orthorhombic Cs₂Cu₂GeO₄ (Fddd, #70)
functional: r2SCAN+U
magnetic moment: 0.00 μB per formula unit